Computed values

DFT (r2SCAN) gives HfPd5Ag2 [No. 139] (remark: metallic, and in good metals electrons carry most of the heat) a ratio of bulk to shear moduli (K/G) of 2.72, a longitudinal sound velocity of 4.43 km/s, a transverse elastic wave velocity vt of 2.20 km/s, an average acoustic velocity of 2.47 km/s, a characteristic Debye temperature Θ of 292 K and a minimum lattice contribution to the thermal conductivity of 0.77 W m-1 K-1.